DFT (r2SCAN) gives Mg₃V₂O₈ in #64 an equilibrium volume at 300 K of 11.14 Å³/atom, a density at 300 K of 3.47 g cm⁻³, a B_static of 120 GPa, a bulk modulus at 0 K of 117 GPa, a bulk modulus at 300 K of 115 GPa and a constant-pressure heat capacity at 300 K of 235 J/(mol K). When it is measured, the density is 3.473 g/cm³ (orthorhombic, calculated crystallographic density).
PBEsol+DMFT gives NbW2Mo4 in Fmmm a coefficient of the T-linear term in the electronic heat capacity of 8.288 mJ/(mol K²).
DFT (r2SCAN) gives V₃Cr₂Co in #123 an E_hull of 63 meV/atom, an atomization energy per atom of 4.33 eV per atom, a Fermi-level density of states of 0.81 per eV per atom, an unenhanced Sommerfeld coefficient γ of 11.40 mJ/(mol K²) and a density of 7.08 g cm⁻³.
PBEsol+DMFT gives Ni₂PtI₉ in #143 a coefficient of the T-linear term in the electronic heat capacity of 34.67 mJ/(mol K²).